Simulation summary

We ran DFT (r2SCAN) on BaTh(PO₄)₂ [C2/c] and found that its static dielectric constant is 14.5. We ran DFT (r2SCAN) on ordered In₀.₅GaAl₀.₅O₃ [Cm] and found that its static dielectric constant is 10.4.